| formula | space group | case | functional | remark | result | measured |
|---|---|---|---|---|---|---|
| Lu1 Ni1 Zn4 | P-6m2 | - | GGA-PBEsol | - | density of states within about 0.2 eV of the Fermi level 0.486 states/eV per atom; shear modulus (Hill average) 59.59 GPa; Young's modulus (Hill average) 151.7 GPa; elastic constant C11 183.2 GPa; elastic constant C12 75.23 GPa; elastic constant C13 66.98 GPa | - |
| C1 Cr2 La2 Si2 | I4/mmm | under 6 GPa pressure | LDA | - | density of states within about 0.2 eV of the Fermi level 0.923 states/eV per atom | - |
| SrPtZn | - | (10-10) film, about 12 Å thick (on the ordered crystal's own axes), with La for the outermost Sr | GGA-PBEsol | doubtful | density of states within about 0.2 eV of the Fermi level 0.447 states/eV per atom | - |
| La2 Sn2 Sr1 | P4/mbm | (100) surface, 9.0 Å thick | GGA-PBEsol | - | density of states within about 0.2 eV of the Fermi level 1.096 states/eV per atom | - |
| Mo2 P3 | P-6m2 | +2.25% equibiaxial strain in (0001), other strain components zero | WC | - | density of states within about 0.2 eV of the Fermi level 0.226 states/eV per atom | - |
| tetragonal monostrontium ruthenate | I4/mcm | +0.5% isotropic strain within the (110) plane | r²SCAN | - | density of states within about 0.2 eV of the Fermi level 0.257 states/eV per atom; spin polarisation near the Fermi level -88.99 %; largest spin moment on one atom 1.247 μB; energy relative to the unstrained cell 0.739 meV/atom; mean in-plane stress, positive in tension 1.941 GPa | unstrained SrRuO3 (perovskite, Pnma): ordered moment 1.4 μB (for Ru, neutron diffraction) |
| Sr4Zn3Ga | Pmm2 | - | GGA-PBEsol | - | density of states within about 0.2 eV of the Fermi level 0.877 states/eV per atom; shear modulus (Hill average) 12.07 GPa; Young's modulus (Hill average) 31.73 GPa; Poisson's ratio (Hill average) 0.314; longitudinal speed of sound in a polycrystal 3.234 km/s; transverse speed of sound in a polycrystal 1.682 km/s | - |
| Rh4 Sr3 Zn2 | C2/m | - | rev-vdW-DF2 | - | density of states within about 0.2 eV of the Fermi level 0.873 states/eV per atom | - |
| In3 Ti5 | Cmmm | - | HSE06 | - | density of states within about 0.2 eV of the Fermi level 0.742 states/eV per atom | - |
| Ga2 Mg5 Rh4 | P-1 | (001) surface, 7.5 Å thick | LDA | - | density of states within about 0.2 eV of the Fermi level 0.429 states/eV per atom | - |
| Al1 Mo1 W1 | I4mm | - | GGA-PBEsol | - | density of states within about 0.2 eV of the Fermi level 0.767 states/eV per atom; mean Fermi velocity 3.526 10⁵ m/s; shear modulus (Hill average) 97.99 GPa; Young's modulus (Hill average) 255.2 GPa; elastic constant C11 343.4 GPa; elastic constant C12 164.0 GPa | - |
| Ga2 Lu6 N1 | Fm-3m | - | revTPSS | - | density of states within about 0.2 eV of the Fermi level 0.817 states/eV per atom | - |